Simulation summary

## B2 IrAl, ε_biax = -1.5% in the (001) plane
r²SCAN results
wavenumber of the lowest-lying optical phonon at the Brillouin zone centre (negative if imaginary): 298.7 cm-1

## β-Sn [I41/amd], +4.5% biaxial strain in the (001) plane
GFN1-xTB (tight binding) results
wavenumber of the lowest-lying optical phonon at the Brillouin zone centre (negative if imaginary): -48.65 cm-1

## Mg2Ni3B [R-3m]
r²SCAN results
wavenumber of the lowest-lying optical phonon at the Brillouin zone centre (negative if imaginary): 125.5 cm-1

## vacancy-ordered double perovskite cesium hexachlorostannate, at 4.5 gigapascals
GGA-PBEsol results
wavenumber of the lowest-lying optical phonon at the Brillouin zone centre (negative if imaginary): 66.20 cm-1
mean phonon thermal conductivity κ_ph at a temperature of 300 K: 1.350 W m-1 K-1
direction-averaged lattice contribution to the thermal conductivity at 300 K with every element isotopically pure: 1.361 W m-1 K-1

## NaLi₂As [Fm3̄m, No. 225]
PET-OMat-S (machine-learned potential) results
wavenumber of the lowest-lying optical phonon at the Brillouin zone centre (negative if imaginary): 145.8 cm-1

## TaSbS2 [P-6m2]
PET-OMat-S (machine-learned potential) results
wavenumber of the lowest-lying optical phonon at the Brillouin zone centre (negative if imaginary): 47.86 cm-1

## δ′-niobium nitride [P6₃/mmc, No. 194], ε_biax = -1% in the (0001) plane
PET-MAD-S 1.6 (machine-learned potential) results
wavenumber of the lowest-lying optical phonon at the Brillouin zone centre (negative if imaginary): 184.1 cm-1

## TiSiCN [P4/mmm, No. 123]
GGA-PBEsol results
wavenumber of the lowest-lying optical phonon at the Brillouin zone centre (negative if imaginary): -249.7 cm-1